When orthorhombic Bi$_{2}$TiO$_{5}$ [Pnma, #62] is calculated with r²SCAN, the net magnetic moment is 0.00 μB per atom.
When rhombohedral SrCeN$_{2}$ [R-3m, #166] is calculated with r²SCAN, the net magnetic moment is 0.00 μB per atom.